Calculated properties

AuAg5La6 (Cmmm) / r2SCAN / unit-cell volume: 662.2 Å³ / number of formula units Z: 2
Mo5S7SeTe2 (Cm) / SevenNet-l3i5+D3(BJ) (machine-learned potential) / unit-cell volume: 562.9 Å³ / number of atoms in the cell: 30
InAl3P3As (Pmm2) / LDA / cell volume V: 173.5 Å³ / number of atoms in the cell: 8
Sn2AuPd2 (P-3m1) / PBEsol / cell volume: 96.87 Å³ / number of atoms in the cell: 5